Computed values

According to GGA-PBEsol, Tl12Mn (Im-3) has a lowest optical phonon at the zone centre (negative if imaginary) of 24.48 cm⁻¹. At the r²SCAN+D3(BJ) level, TiHf2Se3S3 (P1) (under an applied pressure of 3 GPa) shows a lowest optical phonon at the zone centre (negative if imaginary) of 61.79 cm⁻¹.